Calculations on YGaN2 in P-4m2 with PET-OMat-S+D3(BJ) (machine-learned potential) yield a wavenumber of the lowest-lying optical phonon at the Brillouin zone centre (negative if imaginary) of 162.7 cm⁻¹, a mean κ$_{lat}$ (T = 300 K) of 23.76 W/mK, a lattice thermal conductivity perpendicular to the c axis at 300 K of 28.76 W/mK, a κ$_{L}$ along the c axis at 300 K of 13.75 W/mK and a mean κ$_{lat}$ of the monoisotopic crystal at T = 300 K of 24.01 W/mK.
Calculations on InAl2NAs2 in I-4m2 with GGA-PBE yield a wavenumber of the lowest-lying optical phonon at the Brillouin zone centre (negative if imaginary) of 55.45 cm⁻¹.
With PET-OMat-S (machine-learned potential), we obtain for PbGaSiH in P3m1 (remark: doubtful: it relaxed to a cell whose proportions differ from the given one's by over 8%) a wavenumber of the lowest-lying optical phonon at the Brillouin zone centre (negative if imaginary) of -34.65 cm⁻¹.
With PET-OMat-S (machine-learned potential), we obtain for rhombohedral Al$_{4}$C$_{3}$ (ε$_{biax}$ = -1.6% in the (0001) plane) a wavenumber of the lowest-lying optical phonon at the Brillouin zone centre (negative if imaginary) of 159.1 cm⁻¹, a mean κ$_{lat}$ (T = 300 K) of 27.74 W/mK, a lattice thermal conductivity perpendicular to the c axis at 300 K of 30.67 W/mK, a κ$_{L}$ along the c axis at 300 K of 21.87 W/mK and a mean κ$_{lat}$ of the monoisotopic crystal at T = 300 K of 27.81 W/mK.
With GGA-PBEsol, we obtain for rhombohedral NaLaS$_{2}$ in R$\bar{3}$m a wavenumber of the lowest-lying optical phonon at the Brillouin zone centre (negative if imaginary) of 112.9 cm⁻¹.
Calculations on trigonal Ga$_{2}$AlAs$_{3}$ in P3m1 with LDA yield a wavenumber of the lowest-lying optical phonon at the Brillouin zone centre (negative if imaginary) of 55.76 cm⁻¹.
Measurements on Mg2SiO4 (forsterite, Pnma) find a thermal conductivity of 3 W/(m K) (ceramic, 298 K). With GGA-PBEsol, we obtain for ringwoodite (Mg$_{2}$SiO$_{4}$) a wavenumber of the lowest-lying optical phonon at the Brillouin zone centre (negative if imaginary) of 201.9 cm⁻¹, a mean κ$_{lat}$ (T = 300 K) of 31.32 W/mK and a mean κ$_{lat}$ of the monoisotopic crystal at T = 300 K of 32.24 W/mK.
Calculations on Rb3HI2 in P4/mmm with PBE+D3(BJ) yield a wavenumber of the lowest-lying optical phonon at the Brillouin zone centre (negative if imaginary) of -59.58 cm⁻¹.